With SevenNet-0 (machine-learned potential), we obtain for Mg3HgO4 in P-6m2 a volume of the unit cell of 106.9 Å³, a number of atoms in the cell of 8 and a volume per atom of 13.36 Å³.

Calculations on calcite-type NiCO₃ with r2SCAN+U yield a volume of the unit cell (hexagonal axes) of 270.3 Å³, a number of atoms in the cell of 30 and a volume per atom of 9.010 Å³.

Calculations on hexagonal Sc₂Os₃Ir in P6₃/mmc with r2SCAN yield a volume of the unit cell of 198.4 Å³, a number of formula units Z of 2 and a volume per atom of 16.53 Å³.

Calculations on monoclinic Ba₆InI₅ in C2/m with r2SCAN+rVV10 yield a volume of the unit cell of 1044 Å³ and a number of atoms in the cell of 24.

With SevenNet-0 (machine-learned potential), we obtain for monoclinic TiSiO₄ in C2 a volume of the unit cell (24 atoms) of 502.1 Å³.

With PET-OMat-S (machine-learned potential), we obtain for hexagonal HfZrAl₃C₄ in P6̄m2 a volume of the unit cell (Z = 2) of 215.6 Å³.

With HSE06, we obtain for LaNaOSe in P4/nmm a volume of the unit cell of 169.5 Å³, a number of atoms in the cell of 8 and a volume per atom of 21.19 Å³.

With r2SCAN+rVV10, we obtain for monoclinic TiMo₂NbTe₇Se in Pm a volume of the unit cell of 310.2 Å³, a number of atoms in the cell of 12 and a volume per atom of 25.85 Å³.